Calculations on As2 La5 Si2 (space group Cmce) with r²SCAN+rVV10 yield an elastic stiffness C44 of 28.3 GPa, an elastic stiffness C55 of 33.7 GPa and an elastic stiffness C66 of 13.7 GPa.

Calculations on cubic AlAs(110) covered by cubic GeTe(100) with r²SCAN+rVV10 yield an interface separation energy of 0.694 J m⁻², a d_min (film–substrate) of 2.53 Å and an interface dipole barrier of -0.925 eV.